Within r²SCAN+rVV10 with HSE06 band edges, the GeS(100)/AgYTe2(101) heterointerface is found to have a barrier height for holes going from the film to the substrate of -0.20 eV and a barrier height for electrons going from the substrate to the film of 0.05 eV.
the YN(100)/cubic HfO2(110) heterointerface was studied in r²SCAN+rVV10 with HSE06 band edges, where its barrier height for holes going from the film to the substrate equals 1.94 eV and its barrier height for electrons going from the substrate to the film equals -2.42 eV.
the RbHoSe2(0001)/Sc2Si2O7(010) heterointerface was studied in r²SCAN+rVV10 with HSE06 band edges (remark: 4f levels left out), where its barrier height for holes going from the film to the substrate equals 3.68 eV and its barrier height for electrons going from the substrate to the film equals -0.14 eV.
Within r²SCAN+rVV10 with HSE06 band edges, the SrCuAs(10-10)/MnO2(100) heterointerface is found to have a barrier height for holes going from the film to the substrate of 1.52 eV and a barrier height for electrons going from the substrate to the film of 0.27 eV.